ZrSe3 (zirconium triselenide) (No. 11) by rev-vdW-DF2 → volume of the conventional unit cell (Z = 2) 191.5 Å³, volume per atom 23.94 Å³
Co1 Ge2 Ni2 Pd1 Si2 (No. 6) by DFT (PBE) → volume of the conventional unit cell (8 atoms) 108.7 Å³, volume per atom 13.59 Å³
C6 Ta5 Zr1 (No. 164) by PET-OMAD-S (machine-learned potential) → volume of the conventional unit cell 134.2 Å³, number of formula units Z 1
LiAg2 (P-3m1) by DFT (PBEsol) → volume of the conventional unit cell (Z = 1) 48.04 Å³, volume per atom 16.01 Å³
AgCu (P4/nmm) by EAM (force field) → volume of the conventional unit cell 57.60 Å³, number of atoms in the cell 4
Al1 In1 N2 (No. 166) by DFT (r2SCAN) → volume of the conventional unit cell (hexagonal axes) 125.3 Å³, number of formula units Z 3
Hf1 In1 Sb1 (No. 129) by DFT (r2SCAN) → volume of the conventional unit cell 144.8 Å³, number of atoms in the cell 6
Ag3 B1 S3 (No. 15) by DFT (r2SCAN) → volume of the conventional unit cell 1091 Å³, number of formula units Z 8, volume per atom 19.48 Å³
Bi2 Ge1 Te4 (No. 119) by DFT (PBE) → volume of the conventional unit cell (Z = 2) 476.3 Å³
Ni1 Si2 Ti1 V2 (No. 166) by DFT (PBEsol) → volume of the conventional unit cell (hexagonal axes) 274.4 Å³, number of formula units Z 3
inverse Heusler Fe2CoGa by MACE-MPA-0 (a learned potential that was trained on PBE), at its own relaxed structure and not DFT's → volume of the conventional unit cell 192.2 Å³, number of atoms in the cell 16
Ta2NbRuN4 (Pmm2) by DFT (r2SCAN) → volume of the conventional unit cell 85.56 Å³, number of atoms in the cell 8
rock-salt LaSb (Fm-3m) by r²SCAN-L → volume of the conventional unit cell (8 atoms) 279.6 Å³
Cu2 Nb1 (No. 71) by DFT (PBEsol) → volume of the conventional unit cell (Z = 2) 80.93 Å³
C2 Nb1 Ti2 (No. 15) by DFT (PBEsol) → volume of the conventional unit cell 245.0 Å³, number of formula units Z 4, volume per atom 12.25 Å³
Ga1 In1 S2 (No. 187) by PET-OMAD-S+D3(BJ) (machine-learned potential) → volume of the conventional unit cell 177.8 Å³, number of formula units Z 2
Cs2KAt3 (P-3m1) by DFT (r2SCAN) → volume of the conventional unit cell 346.2 Å³, number of atoms in the cell 6
Al7 Pt1 (No. 69) by DFT (PBEsol) → volume of the conventional unit cell (Z = 4) 493.8 Å³
Pd13 S2 (No. 2) by DFT (r2SCAN) → volume of the conventional unit cell (Z = 1) 230.7 Å³, volume per atom 15.38 Å³
Pt2 W1 (No. 63) by DFT (PBEsol) → volume of the conventional unit cell (12 atoms) 180.1 Å³
Cl2 O1 Se1 (No. 62) by r²SCAN+D4 → volume of the conventional unit cell 382.7 Å³, number of formula units Z 4
MgAl2O4 (Imma) by DFT (LDA) → volume of the conventional unit cell (Z = 4) 254.5 Å³
RuCoSi4 (R-3m) by PET-OMat-S (machine-learned potential) → volume of the conventional unit cell (hexagonal axes, 18 atoms) 252.8 Å³
Bi5 O12 Sc2 Y1 (No. 1) by SevenNet-0 (machine-learned potential) → volume of the conventional unit cell 317.5 Å³, number of formula units Z 1
Co3 In2 Ni3 (No. 160) by DFT (PBEsol) → volume of the conventional unit cell (hexagonal axes) 302.5 Å³, number of formula units Z 3
Hf1 S4 Sn1 (No. 164) by DFT (LDA) → volume of the conventional unit cell 127.3 Å³, number of formula units Z 1, volume per atom 21.21 Å³
C2 Si1 Ti1 (No. 186) by MACE-MPA-0 (machine-learned potential) → volume of the conventional unit cell 92.55 Å³, number of atoms in the cell 8, volume per atom 11.57 Å³
Cd2 Hg1 S2 Se1 (No. 44) by DFT (r2SCAN) → volume of the conventional unit cell (12 atoms) 321.7 Å³
Br6 Ga1 Ti1 (No. 148) by PET-OMat-S (machine-learned potential) → volume of the conventional unit cell (hexagonal axes, 24 atoms) 678.7 Å³
Cu2 In1 Ni2 Sn1 (No. 187) by DFT (r2SCAN) → volume of the conventional unit cell (6 atoms) 85.27 Å³, volume per atom 14.21 Å³
Bi1 Nb1 O6 Pb2 (No. 123) by DFT (PBE) → volume of the conventional unit cell 156.1 Å³, number of atoms in the cell 10, volume per atom 15.61 Å³
anatase-type ZrO2 (I41/amd) by rigid-ion Morse (force field) → volume of the conventional unit cell 171.0 Å³, number of formula units Z 4